[r2SCAN+rVV10 with HSE06 band edges] InS(101) (Pnnm) on top of V2O5(001) (P2_1/m): valence-band offset (InS minus V2O5) = 2.34 eV, conduction-band offset (InS minus V2O5) = 1.39 eV
[r2SCAN+rVV10 with HSE06 band edges] RbGeI3(110) (Pm-3m) on top of AgCoO2(10-14) (P6_3/mmc): valence-band offset (RbGeI3 minus AgCoO2) = 1.73 eV, conduction-band offset (RbGeI3 minus AgCoO2) = -0.71 eV